With MACE-MPA-0 (machine-learned potential), we obtain for orthorhombic Ni-Co-In compound Ni2CoIn3 (#65) a frequency of the lowest Γ-point optical mode (negative values denote imaginary frequencies) of 48.11 cm⁻¹. With PBEsol, we obtain for orthorhombic Mg-Cu-Al compound Mg2CuAl (#38) a frequency of the lowest Γ-point optical mode (negative values denote imaginary frequencies) of 111.4 cm⁻¹.